With EAM (force field), we obtain for Pd2Co3 (I4/mmm) a lowest optical phonon frequency at Γ (imaginary shown as negative) of 99.95 cm^-1.

With GGA-PBEsol, we obtain for HfZrTi2N4 (I-4m2) a lowest optical phonon frequency at Γ (imaginary shown as negative) of 148.6 cm^-1, a phonon-limited basal-plane resistivity at room temperature of 20.25 micro-ohm cm, a phonon-limited resistivity along the c axis at room temperature of 21.82 micro-ohm cm, a λep of 0.833 and a mean free path of electrons at room temperature of 3.457 nm.

With GGA-PBE, we obtain for Ti3AlGe (Pm-3m) a lowest optical phonon frequency at Γ (imaginary shown as negative) of -120.9 cm^-1.

With GGA-PBE, we obtain for TiMo2 (I4/mmm) a lowest optical phonon frequency at Γ (imaginary shown as negative) of 215.0 cm^-1.